## Ba3PbUS6 (R-3c)
r²SCAN+rVV10 results
energy above hull: 0.0 meV/atom
cohesive energy: 5.10 eV/atom
density: 5.50 g/cm³
formation energy with spin-orbit coupling: -1.966 eV/atom

## monoclinic AlGa₂InSe₆ (C2/c)
r²SCAN+rVV10 results
formation energy: -0.70 eV/atom

## Fe3Rh3Ge2 (Pmmm)
r2SCAN results
formation energy: -0.26 eV/atom

## Sr2CaSb2 (P-3m1)
r²SCAN+rVV10 results
remark: without LO-TO splitting
highest zone-center phonon: 147 cm-1

## K6CoF8 (R-3m)
r²SCAN+U results
formation energy: -2.84 eV/atom

## monoclinic YLaNa₂Te₄ (P2/m)
r²SCAN+rVV10 results
nearest neighbours (Y–Te): 3.10 Å
nearest neighbours (Na–Te): 3.19 Å
nearest neighbours (La–Te): 3.20 Å

## monoclinic SrMo₂O₁₂As₂ (P2₁/c), temp. 300 K
r2SCAN results
lattice thermal conductivity: 1.6 W/(m K)
isotopically pure lattice thermal conductivity: 1.6 W/(m K)
lattice thermal conductivity in 100 nm grains: 1.4 W/(m K)
lattice thermal diffusivity: 0.73 mm²/s
isochoric heat capacity: 2.13 MJ/(m³ K)
heat capacity weighted anharmonic linewidth percent of frequency: 2.6

## rhombohedral BiAgY₄S₈ (R3m), holes
HSE06 + spin-orbit coupling results
Seebeck coefficient at 900 K (doping 1e+18 per cm³): 679 μV/K
Seebeck coefficient at 900 K (doping 1e+19 per cm³): 481 μV/K
Seebeck coefficient at 900 K (doping 1e+20 per cm³): 283 μV/K
Seebeck coefficient at 900 K (doping 1e+21 per cm³): 91 μV/K

## Ca2ScWO6 (P21/c), (010) surface, ending in O over O and Ca, from the bulk band edges
HSE06 results
surface ionization energy: 4.06 eV

## Mg9Zn2GaSe12 (Cm), (100) surface
r2SCAN results
surface energy: 0.45 J/m2

## LiIn2GaF6 (Fm-3m)
r²SCAN shifted to the HSE06 gap results
refractive index at long wavelengths: 1.88
electronic permittivity: 3.54
refractive index at 589 nm: 1.95
Abbe number: 16
onset of direct absorption at 1 per μm: 4.06 eV
computed onset above band gap: 0.26 eV

## orthorhombic SnAg₆Te₄ (Fmm2)
r²SCAN+rVV10 results
formation energy: -0.05 eV/atom